compound, symmetry, functional, remark, result
CoNi, Pmmn, r²SCAN, -, conventional cell volume 42.36 Å³; number of formula units Z 2
Ca2ScS3, P-3m1, r²SCAN, -, conventional cell volume 125.5 Å³; number of formula units Z 1; volume per atom 20.91 Å³
wurtzite CdS, P63mc, r²SCAN, -, conventional cell volume (Z = 2) 101.9 Å³
Mn3HgS2Te2, P3m1, PET-OMat-S (machine-learned potential), not the ground state, conventional cell volume 222.4 Å³; number of atoms in the cell 8; volume per atom 27.80 Å³
Ti7Sn(CO3)16, P-1, r²SCANh, -, conventional cell volume 830.2 Å³; number of formula units Z 1
Gd2O2Te, I4/mmm, SevenNet-l3i5 (machine-learned potential), -, conventional cell volume (Z = 2) 202.0 Å³
PdCo2PtGe2, P-6m2, GGA-PBE, -, conventional cell volume (6 atoms) 83.95 Å³
RbF2, I4/mmm, r²SCAN, -, conventional cell volume (6 atoms) 112.1 Å³; volume per atom 18.69 Å³